Simulation summary

Crystal & Symmetry & Functional & Result \\
\hline
ZrOS & P213 & HSE06 hybrid DFT & unit cell volume 185.3 Å³; number of atoms in the cell 12 \\
PdSn5Sb4 & I4/mmm, tetragonal & DFT (PBEsol) & cell volume 529.0 Å³; number of atoms in the cell 20 \\
hexagonal lanthanum(III) oxide & P-3m1, trigonal & DFT (PBEsol) & cell volume 79.69 Å³; number of formula units Z 1; volume per atom 15.94 Å³ \\
Ba3ZnIn & Cmcm & r²SCAN+rVV10 & cell volume (20 atoms) 823.2 Å³; volume per atom 41.16 Å³ \\
Pt2Ni3Si4 & P3m1, trigonal & mBEEF & cell volume (Z = 1) 122.1 Å³; volume per atom 13.56 Å³ \\
MnSi2 (manganese disilicide) & Cmce, orthorhombic & r2SCAN meta-GGA & unit-cell volume 624.0 Å³; number of atoms in the cell 48; volume per atom 13.00 Å³ \\
FeZr32Te31 & Cm, monoclinic & r2SCAN meta-GGA & volume of the conventional unit cell (128 atoms) 3158 Å³ \\
CaYCuZn & F-43m, cubic & SG4 & cell volume V (Z = 4) 344.6 Å³ \\
B19 MoIr & - & DFT-LDA & cell volume V (Z = 2) 57.29 Å³ \\
Zr8Sn2C4SbAs & Imm2, orthorhombic & DFT (PBEsol) & cell volume 550.7 Å³; number of atoms in the cell 32 \\
Pd2InAl & P4/mmm, tetragonal & HISS & volume of the unit cell 62.89 Å³; number of formula units Z 1; volume per atom 15.72 Å³ \\
MgIrGa2 & P2_1/c, monoclinic & r2SCAN meta-GGA & conventional cell volume (16 atoms) 263.5 Å³ \\
Pt2Au & P-3m1, trigonal & r²SCAN+SOC & unit cell volume 47.78 Å³; number of atoms in the cell 3; volume per atom 15.93 Å³ \\
BaSr2La4O9 & R3, rhombohedral & DFT (PBEsol) & volume of the conventional unit cell (hexagonal axes) 886.6 Å³; number of atoms in the cell 48 \\
InGa3AlN5 & Cm, monoclinic & DFT (PBE) & unit-cell volume 245.8 Å³; number of formula units Z 2 \\
Pd4Pt2Au3 & C2/m, monoclinic & r2SCAN meta-GGA & volume of the conventional unit cell 284.6 Å³; number of atoms in the cell 18 \\